LaYRhAl4Si2 (space group P4/nmm)
functional: r2SCAN meta-GGA
total spin moment: 0.44 μB/formula unit